Simulation summary

orthorhombic Er2HfS5 (Pnma), Hf_{Er} center, Δμ at the growth limit of lowest defect ΔHf
functional: r2SCAN with HSE06 band edges
formation energy with Fermi level at valence band top (charge +1): -0.96 eV
formation energy with Fermi level at valence band top (charge 0): 1.04 eV

Pt(001)/TiN(001) stack
functional: r2SCAN+rVV10
remark: this method failed its lab check
work of separation: 3.11 J/m²
work of adhesion (at most twice the metal's surface energy): 3.11 J/m²
contact angle: 76 degrees